Computed values

GGA-PBE run on CsC8 [Fddd] finished: volume of the unit cell (72 atoms) = 1043 Å³
GGA-PBEsol run on Pb4Ga4GeS12 [P-42_1c] finished: unit cell volume = 966.4 Å³, number of formula units Z = 2
r2SCAN+SOC run on Ta3Nb2Rh [P4/mmm] finished: unit cell volume = 103.5 Å³, number of formula units Z = 1
GGA-PBEsol run on Y2ScBN4 [I-4m2] finished: unit cell volume (Z = 2) = 193.7 Å³
GGA-PBEsol run on Ag2SiTe3 [Cm] finished: unit cell volume = 353.8 Å³, number of formula units Z = 2
GGA-PBEsol run on Au2PdInSn4 [P2/m] finished: unit-cell volume = 185.5 Å³, number of atoms in the cell = 8
GGA-PBEsol run on CaNiSb2 [P4/nmm] finished: conventional cell volume (8 atoms) = 179.0 Å³
GGA-PBEsol run on HfSnO4 [R-3m] finished: volume of the unit cell (hexagonal axes, 18 atoms) = 194.3 Å³
GGA-PBEsol run on ZnCd3Se4 [Cm] finished: cell volume V = 427.2 Å³, number of atoms in the cell = 16
r²SCAN run on Ga4Ti7O20 [C2/m] finished: volume of the unit cell (Z = 2) = 662.8 Å³
rigid-ion Morse (force field) run on lithium aluminate (LiAlO2) [P3m1] finished: unit cell volume (4 atoms) = 38.72 Å³
r²SCAN run on Y2PdGa [P2_1/m] finished: volume of the unit cell (Z = 2) = 184.6 Å³, volume per atom = 23.07 Å³
r2SCAN+U+rVV10 run on HgCoCl4 [P-42c] finished: unit-cell volume = 319.0 Å³, number of formula units Z = 2
PBE+D3(BJ) run on fcc aluminum finished: cell volume (4 atoms) = 63.27 Å³
GGA-PBE run on tantalum dioxide (TaO2) [I4_1/a] finished: volume of the unit cell = 570.2 Å³, number of atoms in the cell = 48
BLYP run on BaSr2La [P4/mmm] (remark: doubtful: it relaxed to a cell whose proportions differ from the given one's by over 8%) finished: unit cell volume (4 atoms) = 200.6 Å³, volume per atom = 50.14 Å³